Computed values

We ran PBE+D3(BJ) on trigonal ordered W₀.₅Mo₀.₅Se₁.₇₅Te₀.₂₅ [P3m1] (-4.5% biaxial strain in the (0001) plane) and found that its mean electron mass is 0.39 m_e.

We ran r2SCAN meta-GGA on half-Heusler MgPdSb and found that its energy above competing phases is -52 meV/atom and its states at Fermi level is 0.40 per eV per atom.

When Li2MgSiO4 [Pc] is calculated with r2SCAN meta-GGA, the bulk modulus is 91 GPa.

We ran HSE06 hybrid DFT on hexagonal Br₃CsMg [P6₃/mmc] and found that its energy of formation is -1.82 eV/atom.

We ran r2SCAN meta-GGA on cubic CoNiP [F4̄3m] and found that its energy of formation is -0.51 eV/atom.

We ran r²SCAN+U on rhombohedral F₄Fe₅O₄ [R3m] and found that its calculated band gap is 1.42 eV.

We ran HSE06 hybrid DFT on trigonal CuLaMgP₂ [P3m1] and found that its calculated band gap is 1.04 eV.

When monoclinic GeSi₅ [Cm] is calculated with r2SCAN meta-GGA, the lattice constant a is 10.79 Å, the lattice constant b is 3.854 Å, the lattice constant c is 12.72 Å and the β of the conventional cell is 90.62 °.

When CdHgSe2 [P-4m2] is calculated with GGA-PBEsol, the lowest optical phonon at the zone centre (negative if imaginary) is 25.79 cm⁻¹.

When rock-salt CaS [Fm3̄m] is calculated with r2SCAN meta-GGA, the density is 2.59 g/cm³, the energy above competing phases is -399 meV/atom and the cohesive energy is 4.98 eV/atom. Experimentally, it has a density of 2.59 g/cm³ (cubic, 298 K) and a cohesive energy of 222 kcal/mol.

We ran PET-OMat-S (machine-learned potential) on rhombohedral ordered In₀.₄Sc₀.₂Al₀.₄N [R3m] and found that its shear modulus (Hill average) is 65.07 GPa, its Young's modulus (Hill average) is 169.7 GPa, its elastic constant C11 is 249.0 GPa, its elastic constant C12 is 93.19 GPa, its elastic constant C13 is 79.21 GPa and its elastic constant C33 is 300.6 GPa.

We ran r2SCAN meta-GGA on ScZrCoSi2 [C2/m] (remark: the magnetic order is undecided) and found that its net moment is 0.24 μB/atom.

We ran WC on trigonal Be₂HgS₃ [P3m1] and found that its hole mass (harmonic mean over directions) is 0.522 m_e.

When monoclinic AgAl₂Cl₈ [C2/m] is calculated with r²SCAN+rVV10, the volume is 26.5 Å³/atom.

When rutile O₂Sn (-3% biaxial strain in the (001) plane) is calculated with GGA-PBEsol (remark: without LO-TO splitting), the top optical phonon is 787 cm-1. In experiments on unstrained O2Sn (rutile, P42/mnm), the highest zone-centre phonon is 776 cm⁻¹ (single crystal, B2g, Raman).

When orthorhombic CdHgNa₇ [F222] is calculated with r2SCAN meta-GGA, the energy of formation is -0.08 eV/atom.